When NaTlF4 in P3121 is calculated with r²SCAN, the 50 K vibrational entropy is 16.2 J/(mol K), the 100 K vibrational entropy is 51.6 J/(mol K), the 200 K vibrational entropy is 118.8 J/(mol K), the 298 K vibrational entropy is 169.2 J/(mol K), the 600 K vibrational entropy is 267.6 J/(mol K) and the 1000 K vibrational entropy is 342.6 J/(mol K). We ran r²SCAN on BaHgO2 in R-3m and found that its 50 K vibrational entropy is 26.8 J/(mol K), its 100 K vibrational entropy is 59.6 J/(mol K), its 200 K vibrational entropy is 107.2 J/(mol K), its 298 K vibrational entropy is 140.4 J/(mol K), its 600 K vibrational entropy is 204.8 J/(mol K) and its 1000 K vibrational entropy is 254.4 J/(mol K).